Simulation summary

Formula & Symmetry & Functional & Result \\
\hline
TlSbO3 & No. 163 & r2SCAN+rVV10 & shear modulus 26 GPa; Young's modulus (Y) 65 GPa \\
Ti4O & No. 47 & r2SCAN & shear modulus 96.4 GPa; Young's modulus (Y) 237 GPa; Poisson ratio (ν) 0.23; ρ 4.88 g/cm3; bulk modulus −V(∂P/∂V) 144 GPa; universal anisotropy 0.16 \\
SrMg14FeSi8O32 & No. 2 & r2SCAN+U & shear modulus 76 GPa; Young's modulus (Y) 190 GPa \\
NiSeS & No. 198 & r2SCAN & shear modulus 61.6 GPa; Young's modulus (Y) 149 GPa; Poisson ratio (ν) 0.21; ρ 5.59 g/cm3; bulk modulus −V(∂P/∂V) 84.3 GPa; universal anisotropy 0.00 \\
Ba2BiGeS5 & No. 36 & r2SCAN+rVV10 & shear modulus 22.3 GPa; Young's modulus (Y) 57.3 GPa; Poisson ratio (ν) 0.28; ρ 4.93 g/cm3; bulk modulus −V(∂P/∂V) 41.3 GPa; universal anisotropy 0.89 \\
Cs2KCo(CN)6 & No. 14 & r2SCAN & shear modulus 6.0 GPa; Young's modulus (Y) 16.0 GPa; Poisson ratio (ν) 0.35; ρ 2.52 g/cm3; bulk modulus −V(∂P/∂V) 17.1 GPa; universal anisotropy 0.76 \\
BaSrNi4Si2 & P-6m2 & r2SCAN & shear modulus 33.1 GPa; Young's modulus (Y) 87.6 GPa; Poisson ratio (ν) 0.33; ρ 5.64 g/cm3; bulk modulus −V(∂P/∂V) 80.9 GPa; universal anisotropy 3.0 \\
CoRhAs2 & No. 11 & r2SCAN & shear modulus 78.2 GPa; Young's modulus (Y) 202 GPa; Poisson ratio (ν) 0.29; ρ 8.93 g/cm3; bulk modulus −V(∂P/∂V) 162 GPa; universal anisotropy 0.17 \\